Calculated properties

According to r2SCAN+rVV10, Sb2TeSe2 (120) (Pnma) has a surface energy per unit area of 0.3 J/m2.
At the r²SCAN level, the (112) surface of Co6AlSi (P4/mmm) shows a surface energy per unit area of 2.1 J/m2.
According to r²SCAN, the (11-20) surface of Zn5SSe3Te (R3m) (8.0 Å film) has a surface energy per unit area of 0.3 J/m2.
According to r²SCAN, Al(SeH)Se (101) (Pm) has a surface energy per unit area of 0.1 J/m2.